crystal	space group	case	measured	theory	remark	result
trirutile Fe2TeO6	-	-	ordered moment = 4.19 μB (for Fe, 4.2 K)	r2SCAN+U	-	maximum on-site magnetic moment 4.02 μ_B; magnetisation μ0M 0.00 T; energetic preference for ferromagnetism over the lowest-lying alternative ordering -84.7 meV per magnetic atom
CsCl-type PdIn	-	-	-	r2SCAN+D3	-	cell volume per atom 17.1 Å3/atom
Li2SrZr2N4	R-3m, No. 166	temperature: 300, bands: hse06, carriers: electrons, doping: 19	-	strained cells' levels (r2SCAN, without spin-orbit coupling)	-	electron deformation potential 4.0 eV
TaFeRuGe	F-43m	-	-	DFT-r2SCAN	-	electronic density of states N(EF) with SO coupling 0.30 per eV per atom
Cd3Mg3S2Se4	P3m1, No. 156	-	-	DFT-r2SCAN	-	cell volume per atom 26.3 Å3/atom
Ni9Ga2As	P4/mmm, No. 123	-	-	DFT-r2SCAN	-	electric field gradient Vzz at Ga -0.11 ×10²¹ V/m²; Ga quadrupolar asymmetry parameter ηQ 0.00; unsigned quadrupole coupling constant (QCC) of Ga 0.470 MHz; highest NQR transition frequency for Ga 0.235 MHz; electric field gradient Vzz at As 2.20 ×10²¹ V/m²; As quadrupolar asymmetry parameter ηQ 0.00
K2BiInS4	P2/m, No. 10	-	-	r2SCAN + SOC	-	energy separation of the spin-split valence bands 0.00 meV; VB spin-splitting coefficient α 0.00 eV Å; spin splitting of the conduction band 0.00 meV; k-linear conduction-band spin-splitting coefficient 0.00 eV Å
Sc2Ru3Ga3	Pmmm, No. 47	-	-	DFT-r2SCAN	-	electric field gradient Vzz at Sc 1.57 ×10²¹ V/m²; Sc quadrupolar asymmetry parameter ηQ 0.40; unsigned quadrupole coupling constant (QCC) of Sc 8.36 MHz; highest NQR transition frequency for Sc 1.76 MHz
a-In2O3-Al2O3-HfO2 (molar ratio 65.5:11.5:23)	-	-	-	r2SCAN+rVV10	a learned potential made the glass; this method failed its lab check; its conductivities tend to be low	Allen–Feldman thermal conductivity κAF at T = 600 K 0.893 W/m·K
MnAgZn6	P4/mmm, No. 123	-	-	DFT-r2SCAN	-	cell volume per atom 14.4 Å3/atom
Ti2Mn3Si4	Cmce, No. 64	-	-	DFT-r2SCAN	-	d ln μ/d ln V of the magnetic moment μ 3.38; bulk modulus (K) 132 GPa
Sc3Cu3Ga8	Immm, No. 71	-	-	DFT-r2SCAN	-	distance between nearest gallium atoms 2.47 Å; first-neighbor distance r(Cu–Ga) 2.48 Å; first-neighbor distance r(Sc–Cu) 2.90 Å; first-neighbor distance r(Sc–Ga) 2.91 Å